{"compound": "wolframite-type iron orthovanadate", "space_group": "No. 13", "method": "r2SCAN+U", "unit-cell volume [Å³]": 119.0, "number of atoms in the cell": 12, "volume per atom [Å³]": 9.920}
{"compound": "rhombohedral Cd2SeTe", "space_group": "No. 160", "method": "PBE", "unit cell volume (hexagonal axes) [Å³]": 395.0, "number of formula units Z": 3}